Calculated properties

r2SCAN+U run on Sr39LaCu15CdO64 (P1, triclinic) finished: net magnetic moment μ = 0.00 μB per atom
r2SCAN run on La6Rh3Ag (P21/m) finished: ρλ along the worst axis = 67.2 ×10⁻¹⁶ Ω m²